Simulation summary

Task: estimate the PBEsol+DMFT at 600 K with a fixed double counting result for Co2 Fe5 [R-3m].
Answer: magnetic-ion contribution to the states at the poorer edge of the DMFT gap (0 if there is no gap or a wide band sets it) 0.00 % and mean persistent Fe moment (DMFT) 2.07 μB

Q: What does r²SCAN give for Co1 Cr3 Ta2 [R-3m]?
A: The TCW is 516 K.

Q: What does GW (G0W0 from r²SCAN) give for defect chalcopyrite cobalt thiogallate?
A: The calculated E_gap is 2.46 eV.

Task: estimate the r²SCAN with spin–orbit coupling result for K1 Li1 O7 P2 Zn1 [Pmc21].
Answer: spin splitting ΔEVB 2 meV and conduction-band spin splitting 0.00 meV

Q: What does PBEsol+SOC give for Co5 Ni1 [Cmmm] (+1.6% [100] uniaxial strain)?
A: The net magnetization is 1.47 Bohr magnetons per atom.

Task: estimate the GW (G0W0 from HSE06) result for MgCN2 (magnesium cyanamide) [R-3m].
Answer: calculated E_gap 6.96 eV

Q: What does r²SCAN give for Au2 In3 Ti3 [P-62m]?
A: The cell volume per atom is 19.0 Å3/atom.

Q: What does r²SCAN give for Ir6Ge [P4/mmm]?
A: The formation energy is 0.08 eV per atom.

Task: estimate the N12 result for SrHfO3 (strontium hafnate) [Cmcm] (remark: doubtful: it includes the strain energy of another functional's geometry).
Answer: formation energy -3.23 eV per atom
Experimentally, SrHfO3 (monoclinic) has a formation enthalpy of -1827 kJ/mol.

Task: estimate the r²SCAN result for Am4 Cu3 Ni1 [Pm].
Answer: americium 6d density of states at the Fermi energy per eV per americium atom 0.63, americium 5f density of states at the Fermi energy per eV per americium atom 0.51, nickel 3d density of states at the Fermi energy per eV per nickel atom 0.51 and copper 3d density of states at the Fermi energy per eV per copper atom 0.073

Q: What does r²SCAN give for B2 Ge1 Ru5 Y2 [P4/mbm]?
A: The shortest Ru–B bond length is 2.24 Å, the shortest Ru–Ge bond length is 2.65 Å and the shortest Y–B bond length is 2.71 Å.

Task: estimate the r²SCAN+rVV10 result for a small electron polaron in Ba1 Sc2 Te4 [Pnma] (remark: no self-trapped carrier was found).
Answer: self-trapping energy EST 0.00 eV

Q: What does r²SCAN give for C1 Rh2 V2 [R-3m]?
A: The cell volume per atom is 11.8 Å3/atom.

Q: What does r²SCAN give for B2 Ir3 Y1 [P6/mmm]?
A: The modulus of rigidity is 134 GPa, the tensile modulus is 343 GPa, the Poisson ratio (ν) is 0.28, the mass density is 14.2 g/cc, the bulk modulus B is 263 GPa and the AU is 0.46.

Q: What does GGA-PBEsol give for V6C5 [P3112]?
A: The EPC constant λ is 0.34, the relative contribution of the three lowest phonon branches to λ is 4 %, the critical temperature for superconductivity is 0.16 K, the Tc (anisotropic) is 0.19 K, the McMillan Tc is 0.18 K and the critical temperature Tc estimated with the Allen–Dynes equation is 0.18 K.

Q: What does r²SCAN give for V4NiGa [Cmmm]?
A: The modulus of rigidity is 78.7 GPa, the tensile modulus is 208 GPa, the Poisson ratio (ν) is 0.32, the mass density is 7.19 g/cc, the bulk modulus B is 192 GPa and the AU is 0.48.